Simulation summary

Crystal & Symmetry & Case & Functional & DOS within ~0.4 eV of EF [states/eV per atom] \\
\hline
RhIn5 & Pmma, No. 51 & Ag substituting for In (site 1 of 4), 1 in 20 & r²SCAN+SOC & 0.364 \\